formula  symmetry  functional  calculated E$_{g}$ [eV]
tetragonal ZnAl$_{2}$SiN$_{4}$  P$\bar{4}$2m, no. 111  DD-r2SCANH with spin-orbit coupling  5.1
triclinic C$_{12}$H$_{10}$N$_{2}$O$_{3}$  P$\bar{1}$, no. 2  r2SCAN+rVV10  2.2